DFT results

| formula | symmetry | functional | distance to the next valence band of its spin [eV] |
|---|---|---|---|
| Na2CrCl2F2 | P-1 | r²SCAN+U | 0.85 |